Calculated properties

1. TiFeBiSrO6 in No. 7: r2SCAN+U total magnetic moment per atom 0.00 μB/atom
2. NdPSe4 in No. 2: r2SCAN+rVV10 P–Se nearest-neighbor distance 2.16 Å, Nd–Se nearest-neighbor distance 2.94 Å
3. FrCdCmSe3 in Cmcm: r2SCAN+rVV10 shifted to the HSE06 gap direct absorption onset at α = 1 μm⁻¹ 2.95 eV, calculated absorption edge offset above E_g 0.07 eV, direct absorption onset at α = 10 μm⁻¹ 3.37 eV, α_direct at λ = 589 nm 0.00 per μm, theoretical maximum power conversion efficiency of a 0.5 μm thick solar cell from direct absorption 5.1 %
4. C22H22MnN8O6S2 in P-1: r2SCAN with spin–orbit coupling spin magnetisation 0.09 T
5. SnAg2Cs2Te4 in No. 21: r2SCAN+rVV10 mass density 5.48 g/cm^3, energy above the lowest-energy combination of other phases 46 meV atom⁻¹, E_coh 2.97 eV atom⁻¹
6. CuBiO2 in No. 14, without spin polarization: r2SCAN+U E_form -1.01 eV atom⁻¹
7. In3ZnPd2La3(10-10) surface in No. 189, top layer La, then Pd: r²SCAN specific surface energy 1.13 J/m^2
8. lithium orthothiophosphate in No. 31: r2SCAN+rVV10 max. AOFM for longitudinal acoustic waves 8.15 10⁻¹⁵ s³/kg, Brillouin figure (n⁷p²/ρv)_max 367 10⁻⁹ m² s/kg, pressure dependence of the mean index of refraction d⟨n⟩/dP 17.48 10⁻³ per GPa, largest stress-optical coefficient 7.10 per TPa
9. zirconium monosulfide in No. 129: r²SCAN density of states within about 0.4 eV of the Fermi energy 0.588 states/eV per atom
10. PdNi3Zr2HfAs4 in No. 6: r²SCAN worst-axis resistivity scaling figure of merit ρ_0 × λ 168 ×10⁻¹⁶ Ω m²
11. ordered In0.25Al0.75Sb(100) surface in No. 215, top layer In (out of InAl), then 2 Sb, from the bulk band edges: HSE06 surface EA 3.19 eV
12. ordered In0.25Al0.75P0.5Sb0.5 in No. 5: MACE-MPA-0 (machine-learned potential) G_H 31.43 GPa, aggregate Young's modulus Y (VRH) 81.30 GPa, VRH Poisson's ratio 0.293, empirically estimated Vickers hardness 4.746 GPa, longitudinal wave velocity of the polycrystalline aggregate 5.179 km s⁻¹, transverse sound velocity v_t of the polycrystalline aggregate 2.802 km s⁻¹
13. ordered ZnTe0.2Se0.8 in No. 160, p-type carriers: r2SCAN with spin–orbit coupling (remark: The undoped crystal's own electrons and holes change the coefficient by 10 μV/K or more up to 10¹⁸ per cm³ at 900 K, and the second set's often at heavier doping and lower temperature too. Those values hang on the gap, and on giving electrons and holes the same relaxation time. r2SCAN usually makes a gap too narrow. HSE06 gives these bands a gap of 1.17 eV) S (900 K, doping 1e+18 cm⁻³) 395 uV/K, S (900 K, doping 1e+19 cm⁻³) 301 uV/K, S (900 K, doping 1e+20 cm⁻³) 119 uV/K
14. B3 magnesium telluride, uniaxial strain ε = +2% along [110]: PBEsol lowest ω_opt(Γ) (< 0 if imaginary) 233.9 cm-1, average lattice thermal conductivity at 300 K 11.48 W m⁻¹ K⁻¹, average lattice thermal conductivity of the isotopically pure crystal at 300 K 11.85 W m⁻¹ K⁻¹
15. Pt2B in No. 62: r²SCAN Drude plasma energy ħΩ_p 5.57 eV, rms Fermi velocity ⟨v_F²⟩^(1/2) 7.22 ×10⁵ m/s, product of resistivity and mean free path 12.1 ×10⁻¹⁶ Ω m², plasma frequency along the direction where it is lowest 4.82 eV, maximum plasma frequency 6.23 eV, figure of merit ρλ along the optimal transport axis 9.88 ×10⁻¹⁶ Ω m²
16. cubic stannic oxide in No. 205, Li interstitial (Li_i), in the growth regime where the defect forms most readily: r2SCAN with HSE06 band edges ΔH_f (E_F = E_VBM + E_g/2) 0.62 eV
17. Sc2Cu2Ra4O9 in No. 69: r²SCAN effective mass of holes in the c direction 1.3 m_0, effective mass of holes in the a direction 4.7 m_0, m_h* (∥ b) 7.1 m_0
18. half-Heusler SnCoV in No. 216: r2SCAN with spin–orbit coupling (remark: The undoped crystal's own electrons and holes change the coefficient by 10 μV/K or more up to 10¹⁸ per cm³ at 600 K and up to 10¹⁹ at 900 K, and the second set's often at heavier doping and lower temperature too. Those values hang on the gap, and on giving electrons and holes the same relaxation time) ratio of electrical conductivity to relaxation time at 600 K without doping 0.0062 ×10¹⁸ per Ω m s, ratio of electrical conductivity to relaxation time at 900 K without doping 0.17 ×10¹⁸ per Ω m s
19. Ir3Sc4 in No. 166: PBEsol lowest ω_opt(Γ) (< 0 if imaginary) 85.89 cm-1, phonon-limited basal-plane resistivity at 300 K 22.27 μΩ-cm, ρ_c (phonon-limited, 300 K) 20.09 μΩ-cm, dimensionless electron–phonon coupling λ_el-ph 0.259, conduction-electron mean free path at 300 K 7.873 nm
20. InCu2S3(110) surface in No. 9: r²SCAN specific surface energy 0.56 J/m^2
21. AuY4Te in No. 62: r²SCAN average Bader volume of Y 21.4 Å^3, average Bader volume of Au 39.1 Å^3, average Bader volume of Te 40.5 Å^3
22. ordered ReTe0.5Se0.5S in No. 2: r2SCAN+rVV10 convex hull distance ΔE_hull 39 meV atom⁻¹, E_coh 5.03 eV atom⁻¹, mass density 8.47 g/cm^3, spin-orbit-corrected formation energy per atom -0.440 eV atom⁻¹
23. PuLi3O4 in No. 139: r²SCAN E_form -2.59 eV atom⁻¹
24. NpPaLiO6 in No. 163: r²SCAN convex hull distance ΔE_hull 43 meV atom⁻¹, E_coh 6.46 eV atom⁻¹, mass density 8.02 g/cm^3, spin-orbit-corrected formation energy per atom -3.247 eV atom⁻¹